Task: estimate the MACE-MPA-0 (machine-learned potential) result for trigonal Zn2SSe (space group No. 156).
Answer: unit-cell volume 88.03 Å³ and number of formula units Z 1